Simulation summary

r2SCAN+rVV10 predicts that RbAgO2 (rubidium silver oxide) (Cmcm, #63) has a density of 4.62 g cm⁻³, a decomposition energy ΔE_d (compound minus competing phases) of 9 meV/atom and a cohesion energy of 3.20 eV per atom.

r2SCAN meta-GGA predicts that KAuHfTe3 (potassium gold hafnium telluride) (Cmcm, #63) has a density of 7.25 g cm⁻³, a decomposition energy ΔE_d (compound minus competing phases) of 39 meV/atom, a cohesion energy of 3.75 eV per atom and a density of states at the Fermi energy of 0.07 per eV per atom.